At the PBEsol+SOC level, L12 MnNi$_{3}$ shows a total spin moment of 4.70 μB per formula unit.
At the HSEsol level, triclinic CsIn$_{2}$NbSe$_{6}$ (P1) shows a magnetic moment of 0.00 μB/formula unit.
According to r²SCAN, orthorhombic Pt$_{3}$Ge$_{2}$ (Ibam) has a magnetic moment of 0.00 μB per formula unit.
At the r²SCAN level, orthorhombic SrCaSi (Pnma) shows a net moment per formula unit of 0.00 μB.
At the r²SCAN level, tetragonal MgIn (I4$_{1}$/a) shows a magnetic moment per formula unit of 0.00 μB.
According to r2SCAN+D3(BJ)+SOC, orthorhombic AlCrO$_{2}$Cl$_{2}$ (Pmm2) (remark: other calculations of this phase find no net moment) has a net magnetic moment of 3.00 μB/formula unit.
At the r²SCAN level, antiperovskite Y$_{3}$AlC shows a total magnetic moment of 0.00 μB/formula unit.
At the r²SCAN level, cubic CaSnF$_{6}$ (Fm$\bar{3}$m) shows a magnetic moment of 0.00 μB per formula unit.
According to HSE, rhombohedral CaLa$_{2}$Mn$_{6}$Rh$_{7}$O$_{24}$ (R$\bar{3}$) (remark: the magnetic order is undecided) has a total spin moment of 1.00 μB/formula unit.
At the GGA-PBEsol level, tetragonal Mo$_{7}$ReSi$_{16}$ (P4/mmm) shows a magnetic moment of 0.00 μB/formula unit.
According to r2SCAN+rVV10, Mg3ZrHg5 (P4/mmm) has a total spin moment of 0.00 μB/formula unit.
At the r²SCAN level, NaCl-type GdP (remark: other calculations of this phase find no net moment) shows a net moment per formula unit of 7.00 μB.
At the r2SCAN+D4 level, triclinic C$_{8}$N$_{4}$S$_{6}$ (P$\bar{1}$) shows a total magnetization per formula unit of 0.00 μ_B.
At the r²SCAN level, SnSi4O(AsO4)6 (R-3) shows a total magnetic moment of 0.00 μB/formula unit.
According to GGA-PBE, orthorhombic FePtNi$_{6}$ (Pmm2) (remark: another spin order may be lower) has a net moment of 7.04 μB/formula unit.
At the GGA-PBE level, cubic VPtSi (F$\bar{4}$3m) (remark: another spin order may be lower) shows a total moment μ$_{tot}$ of 1.00 μB per formula unit.
According to r²SCAN, orthorhombic Cu$_{3}$ScO$_{6}$ (Cmmm) has a total spin moment of 0.00 μB per formula unit.
According to r²SCAN, tetragonal Mg$_{14}$CdZnO$_{16}$ (P4/mmm) has a net magnetic moment of 0.00 μB per formula unit.
At the r²SCAN level, orthorhombic Sc$_{5}$As$_{2}$S (Pnma) shows a total spin moment per formula unit of 0.00 μB.
At the HSE level, HfNBr (Pmmn) shows a total magnetic moment of 0.00 μB per formula unit.
At the r2SCAN+rVV10 level, orthorhombic Y$_{3}$AlSb$_{4}$ (Cmmm) shows a magnetic moment of 0.00 μB per formula unit.
At the r2SCAN+rVV10 level, monoclinic BeGe$_{2}$P$_{2}$ (P2) shows a total magnetic moment of 0.00 μB/formula unit.
According to GGA-PBEsol, cubic Fe$_{3}$RhN (Pm$\bar{3}$m) has a magnetic moment of 8.14 μB/formula unit.
According to r2SCAN+rVV10, tetragonal Be$_{4}$AsPI$_{2}$ (I$\bar{4}$2m) has a net moment per formula unit of 0.00 μB.
According to r2SCAN+rVV10, monoclinic Ag$_{2}$CdSnSe$_{2}$S$_{2}$ (C2) has a total magnetic moment per formula unit of 0.00 μB.
At the r²SCAN level, W4Ni6Pd5 (Immm) shows a total magnetization per formula unit of 0.00 μ_B.
At the r2SCAN+rVV10 level, MgZn4S5 (Cmc21) shows a total magnetic moment of 0.00 μB/formula unit.
According to r²SCAN, La2Ni3Ge (P-6m2) (remark: the magnetic order is undecided) has a net magnetic moment of 0.47 μB per formula unit.
According to r2SCAN+rVV10, tetragonal TmS$_{2}$ (P4/nmm) (remark: 4f moments left out) has a net moment per formula unit of 0.00 μB.
At the r²SCAN level, cubic HfZrOs$_{2}$ (Fm$\bar{3}$m) shows a total magnetic moment of 0.00 μB/formula unit.
At the r²SCAN level, monoclinic CuFe$_{3}$O$_{6}$ (P2$_{1}$) shows a net moment of 3.0 μB/formula unit.
At the r²SCAN level, hexagonal Ta$_{2}$GaN (P6$_{3}$/mmc) shows a magnetic moment per formula unit of 0.00 μB.